Calculated properties

Task: estimate the HSE06 result for CsLaIn2I6 [No. 146].
Answer: calculated smallest direct gap 3.103 eV

Q: What does r²SCAN give for tetragonal PdRhCa$_2$ [P4/mmm]?
A: The states at the Fermi level is 0.33 per eV per atom.

Task: estimate the PBEsol+DMFT result for HfTiZn4Al2 [P-6m2].
Answer: largest lasting moment of a d shell in the paramagnet 0.497 μB, largest instantaneous moment of a d shell 1.807 μB and mass enhancement of the quasiparticles 1.221

Q: What does r2SCAN+rVV10 give for orthorhombic MgSmCsTe$_3$ [Cmcm]?
A: The electron density of states mass is 0.80 m_e, the effective density of conduction states at 300 K is 1.8e+19 per cm³, the distance to the next conduction band is 0.19 eV, the hole mass is 0.58 m_e, the hole density of states mass is 0.96 m_e and the effective density of valence states at 300 K is 2.4e+19 per cm³.

Q: What does G0W0+BSE give for rhombohedral ordered Mg$_{0.5}$Hg$_{0.5}$O [R$\bar{3}$m] (at 4 GPa)?
A: The refractive index at 589 nm with excitons is 2.537.

Q: What does r²SCAN give for Mn in dilute solid solution in rock-salt ScS (remark: it replaces Sc; with a chemical potential of -0.95 eV for the replaced atom)?
A: The heat of solution from its element is 1.23 eV.

Q: What does r²SCAN give for monoclinic Al$_2$CuNi$_4$ [P2$_1$/m]?
A: The formation energy is -0.4 eV/atom.

Q: What does GGA-PBEsol give for tetragonal BeMgGe$_2$As$_4$ [I$\bar{4}$]?
A: The bulk modulus is 65 GPa.

Task: estimate the GGA-PBEsol result for rhombohedral Ru$_3$Al$_3$Ti$_2$ [R$\bar{3}$m].
Answer: lowest optical phonon at the zone centre (negative if imaginary) 108.6 cm⁻¹

Task: estimate the r2SCAN with spin–orbit coupling result for orthorhombic HfTe$_5$ [Cmcm] (remark: The undoped crystal's own electrons and holes change the coefficient by 10 μV/K or more up to 10¹⁹ per cm³ at 300 K, up to 10²⁰ at 600 K and up to 10²⁰ at 900 K, and the second set's often at heavier doping and lower temperature too. Those values, of which some even have their sign reversed, hang on the gap, and on giving electrons and holes the same relaxation time. r2SCAN can close a real gap. HSE06 gives these bands a gap of 0.06 eV).
Answer: undoped conductivity over relaxation time (300 K) 2.5 ×10¹⁸ per Ω m s, undoped conductivity over relaxation time (600 K) 9.7 ×10¹⁸ per Ω m s and undoped conductivity over relaxation time (900 K) 20 ×10¹⁸ per Ω m s

Q: What does r2SCAN+rVV10 give for non-crystalline SiC$_{1.632}$ (mass density 2.567 g cm⁻³) (remark: a learned potential made the glass)?
A: The pressure is -5.1 GPa.

Task: estimate the r²SCAN result for tetragonal Ni$_2$RuV [P4/mmm].
Answer: lowest optical phonon at the zone centre (negative if imaginary) 149.8 cm⁻¹